Computed values

formula & space group & theory & theoretical density [g/cm³] & average nearest-neighbor distance [angstrom] & cell length a [angstrom] & mean Hf-site bond distance (CN = 12) [angstrom] \\
\hline
HfPt7 & Fm-3m & DFT (r2SCAN) & 20.39 & 2.812 & 7.952 & 2.812 \\